Li3La3Ni2Ge in P-62m
functional: DFT-r2SCAN
unit cell volume: 190.2 Å³
number of atoms in the cell: 9

SY in Immm
functional: PET-MAD-S 1.6 (machine-learned potential)
volume of the conventional unit cell (4 atoms): 84.72 Å³

SrPbZr2O6 in P4/mmm
functional: SevenNet-l3i5 (machine-learned potential)
cell volume V: 148.6 Å³
number of atoms in the cell: 10

AlMgY in P-62m
functional: DFT-r2SCAN
unit cell volume: 213.6 Å³
number of formula units Z: 3

BeNa₂Se₄Si in I-4
functional: DFT-r2SCAN
volume of the unit cell (Z = 2): 375.7 Å³
volume per atom: 23.48 Å³

Co₄Fe₅Pt in P4/mmm
functional: EAM (force field)
remark: doubtful: it relaxed to a cell whose proportions differ from the given one's by over 8%
unit cell volume: 114.8 Å³
number of atoms in the cell: 10
volume per atom: 11.48 Å³

RhSiSr in P4/nmm
functional: DFT-HSE06
unit cell volume (Z = 2): 146.5 Å³
volume per atom: 24.42 Å³

BaMg₂O₈P₂ in P-3
functional: DFT-r2SCAN
conventional cell volume: 199.2 Å³
number of formula units Z: 1
volume per atom: 15.32 Å³

AgK₅Se₃ in P-62m
functional: DFT-PBEsol
unit cell volume: 320.4 Å³
number of formula units Z: 1

CN₂Nb₂Zr in Imm2
functional: DFT-r2SCAN
unit cell volume: 137.0 Å³
number of formula units Z: 2

hexagonal B₂Nb
functional: PET-OMat-S (machine-learned potential)
cell volume: 28.05 Å³
number of formula units Z: 1

Br₁₂La₇Sb in R-3
functional: r2SCAN+rVV10
volume of the conventional unit cell (hexagonal axes, Z = 3): 2111 Å³

shandite-type Pb₂Pd₃S₂
functional: DFT-r2SCAN
volume of the conventional unit cell (hexagonal axes): 437.2 Å³
number of formula units Z: 3

KNO₃ phase II
functional: r2SCAN+rVV10
volume of the unit cell: 297.6 Å³
number of atoms in the cell: 20

Ag₂SiTe₃ in Cm
functional: r2SCAN+D3(BJ)
volume of the conventional unit cell: 358.9 Å³
number of formula units Z: 2

FeMnNi₆ in P4/mmm
functional: DFT-PBE
volume of the unit cell: 90.11 Å³
number of formula units Z: 1